First-principles data

compound, symmetry, system, method, remark, result
AgInGeTe₄, I-4, Sn_In defect, r²SCAN+rVV10 with HSE06 band edges, -, photoluminescence linewidth at room temperature for recombination of a valence-band hole with the defect in charge state 0 0.30 eV
2H-WSe₂, -, In_W defect, DFT-HSE06, further charges may be stable, emission linewidth at room temperature for electron capture by the 0 charge state 0.17 eV
rutile TiO₂, P4₂/mnm, Pᵢ defect, r²SCAN with HSE06 band edges, further charges may be stable, photoluminescence linewidth at room temperature for recombination of a valence-band hole with the defect in charge state +4 0.61 eV
Ca₂Ti₃O₈, C2/m, "Al_Ti defect, site 2a at 0 0 0", r²SCAN with HSE06 band edges, further charges may be stable, emission linewidth at room temperature for electron capture by the 0 charge state 0.78 eV
SiSe₂, P2₁/c, "Mn_Si defect, site 4e at 0.34 0.15 0.72", r²SCAN+rVV10 with HSE06 band edges, -, emission linewidth at room temperature for electron capture by the 0 charge state 0.33 eV
TlCuThSe₃, Cmcm, Cr_Cu defect, r²SCAN+rVV10 with HSE06 band edges, -, emission linewidth at room temperature for electron capture by the +1 charge state 0.33 eV
Cu₆NbVTe₈, P-42m, "F_Te defect, site 4n at 0.25 0.25 0.37", r²SCAN+rVV10 with HSE06 band edges, -, emission linewidth at room temperature for electron capture by the +1 charge state 0.17 eV
wurtzite GaN, P63mc, Mg on Ga's site, DD-RSH-CAM, -, emission linewidth at room temperature for electron capture by the 0 charge state 0.48 eV
wurtzite BeO, -, V_O defect, DD-RSH-CAM, further charges may be stable, emission linewidth at room temperature for electron capture by the +1 charge state 1.00 eV
3R-WS₂, R3m, "V_S defect, site 3a at 0 0 0.42", r²SCAN+rVV10 with HSE06 band edges, -, photoluminescence linewidth at room temperature for recombination of a valence-band hole with the defect in charge state -1 0.17 eV
zircon-type ScVO4, I41/amd, Zr on Sc's site, r²SCAN with HSE06 band edges, further charges may be stable, photoluminescence linewidth at room temperature for recombination of a valence-band hole with the defect in charge state 0 0.67 eV
Ba4Ti3O10, Fmm2, interstitial O, r²SCAN with HSE06 band edges, -, photoluminescence linewidth at room temperature for recombination of a valence-band hole with the defect in charge state -2 0.53 eV